First-principles data

## Mg3Al2 (Cmmm)
r2SCAN results
ε_1 at 633 nm: -29
imaginary part of the dielectric function at 633 nm: 15

## ScPdAl3 (Pnma)
r2SCAN results
ε_1 at 633 nm: -1.0
imaginary part of the dielectric function at 633 nm: 19

## Ti2CrRu (P4/mmm)
r2SCAN results
ε_1 at 633 nm: 20
imaginary part of the dielectric function at 633 nm: 26

## Sc3P2Te (P-3m1)
r2SCAN results
ε_1 at 633 nm: 7.3
imaginary part of the dielectric function at 633 nm: 7.1

## Sc3Au4Si4 (Immm)
r2SCAN results
ε_1 at 633 nm: 7.3
imaginary part of the dielectric function at 633 nm: 23

## VMn2B4 (Immm)
r2SCAN results
ε_1 at 633 nm: 2.9
imaginary part of the dielectric function at 633 nm: 23

## Pd12Ga3Sb (P4/mmm)
r2SCAN results
ε_1 at 633 nm: -5.6
imaginary part of the dielectric function at 633 nm: 30

## Ti3Co2Al (P4/mmm)
r2SCAN results
ε_1 at 633 nm: 9.0
imaginary part of the dielectric function at 633 nm: 22

## BaIn7 (P4/mmm)
r2SCAN results
ε_1 at 633 nm: -3.2
imaginary part of the dielectric function at 633 nm: 27

## Dy2Au2In (P4/mbm)
r2SCAN results
ε_1 at 633 nm: -8.4
imaginary part of the dielectric function at 633 nm: 13

## SrGaSi (P63/mmc)
r2SCAN results
ε_1 at 633 nm: 9.5
imaginary part of the dielectric function at 633 nm: 7.7

## CoNi6Sn (P-6m2)
r2SCAN results
ε_1 at 633 nm: -12
imaginary part of the dielectric function at 633 nm: 23